Computed values

| compound | symmetry | functional | remark | result |
|---|---|---|---|---|
| orthorhombic Nb8Sn3AuC4 | Imm2 | PBEsol | - | volume of the unit cell (Z = 2) 490.1 Å³ |
| tetragonal Sr5O4 | I4/m | r2SCAN | - | volume of the unit cell 362.9 Å³; number of formula units Z 2 |
| orthorhombic Sr2SnBi2 | Immm | r2SCAN | - | volume of the unit cell 348.4 Å³; number of atoms in the cell 10 |
| AlO(OH) | Pmn21 | vdW-DF-cx | - | volume of the unit cell 56.80 Å³; number of atoms in the cell 8 |
| tetragonal V8MnAl | P4/m | r2SCAN | - | volume of the unit cell 136.8 Å³; number of formula units Z 1; volume per atom 13.68 Å³ |
| BaPtH6 | R-3m | PBE | - | volume of the unit cell (hexagonal axes) 296.4 Å³; number of atoms in the cell 24; volume per atom 12.35 Å³ |
| triclinic TaMoW8 | P-1 | PBEsol | - | volume of the unit cell (10 atoms) 158.1 Å³ |
| tetragonal CdAuSb | P4/nmm | PBEsol | - | volume of the unit cell (Z = 2) 147.6 Å³ |
| cubic perovskite KMnF3 | Pm-3m | rev-vdW-DF2 | - | volume of the unit cell 73.70 Å³; number of atoms in the cell 5 |
| tetragonal UCoSb2 | P4/nmm | PET-OMat-S (machine-learned potential) | not the ground state | volume of the unit cell (8 atoms) 170.9 Å³ |
| trigonal HfZrCN | P3m1 | r2SCAN | - | volume of the unit cell (4 atoms) 49.34 Å³; volume per atom 12.33 Å³ |
| Pb3CuO4 | Cmcm | r2SCAN+rVV10 | - | volume of the unit cell 646.1 Å³; number of atoms in the cell 32 |
| orthorhombic Ba3Cu2Sn2Se8 | Fdd2 | HSE06 | - | volume of the unit cell 7054 Å³; number of formula units Z 16 |
| Mg5Pd4Co | P4/mmm | MACE-MPA-0 (machine-learned potential) | - | volume of the unit cell 156.7 Å³; number of formula units Z 1 |
| trigonal Nb6C2N | P312 | LDA | - | volume of the unit cell 120.5 Å³; number of formula units Z 1; volume per atom 13.39 Å³ |
| triclinic Sc6V24C25 | P1 | r2SCAN | - | volume of the unit cell 571.5 Å³; number of formula units Z 1; volume per atom 10.39 Å³ |
| monoclinic Cd3ZnTeSe3 | Cm | PET-OMat-S (machine-learned potential) | - | volume of the unit cell 475.3 Å³; number of atoms in the cell 16 |
| trigonal BiI3 | P-31m | HSE06+D3 | - | volume of the unit cell (8 atoms) 322.2 Å³ |
| tetragonal LaCo2Ge2 | I4/mmm | PBEsol | - | volume of the unit cell 165.4 Å³; number of formula units Z 2 |
| Ba3Er2P4S16 | Pbcn | r2SCANh | - | volume of the unit cell 2511 Å³; number of atoms in the cell 100; volume per atom 25.11 Å³ |
| La2Rh4ZnGe3 | P-4m2 | r2SCAN | - | volume of the unit cell 185.2 Å³; number of formula units Z 1; volume per atom 18.52 Å³ |
| InAl4PSb4 | I-4 | PET-OMAD-S (machine-learned potential) | - | volume of the unit cell (20 atoms) 558.6 Å³; volume per atom 27.93 Å³ |
| Sr2AuAs | Fm-3m | r2SCAN | - | volume of the unit cell (Z = 4) 440.6 Å³ |
| Hf2Ni | I4/mcm | MACE-MPA-0 (machine-learned potential) | - | volume of the unit cell 216.1 Å³; number of atoms in the cell 12; volume per atom 18.01 Å³ |
| trigonal AgAsCl | P-3m1 | r2SCAN+rVV10 | - | volume of the unit cell 142.4 Å³; number of formula units Z 2 |
| tetragonal Sr2TaSnO6 | P4/mmm | LDA | - | volume of the unit cell (Z = 1) 132.4 Å³ |
| cubic Ti4Mo3Zn | Im-3m | PBE | - | volume of the unit cell 251.7 Å³; number of atoms in the cell 16 |
| tetragonal PbAl2TiO6 | P4/mmm | PBEsol | - | volume of the unit cell 99.47 Å³; number of formula units Z 1 |
| rock-salt CaSe | Fm-3m | PET-OMAD-S (machine-learned potential) | - | volume of the unit cell 202.0 Å³; number of atoms in the cell 8 |
| orthorhombic CsCuAl2Te4 | Ama2 | r2SCAN+rVV10 | - | volume of the unit cell (Z = 4) 1053 Å³; volume per atom 32.92 Å³ |
| monoclinic PbGe3Te4 | Pm | r2SCAN | - | volume of the unit cell (8 atoms) 241.3 Å³ |
| orthorhombic Cd2AlCl5 | I222 | r2SCAN+rVV10 | - | volume of the unit cell (16 atoms) 495.4 Å³ |